DFT results

According to r2SCAN+rVV10, HgGeSe in P2₁/m has a formation energy of -0.10 eV per atom.
According to r2SCAN+U+rVV10, CsMnMoCl₆ in P312 has a formation energy of -1.65 eV per atom.
According to DFT (r2SCAN), Mg₄Ni₃Sn₈ in P4̄m2 has a formation energy of -0.09 eV per atom.
According to DFT (r2SCAN), NaGa(SeO₄)₂ in C2/m has a formation energy of -1.19 eV per atom.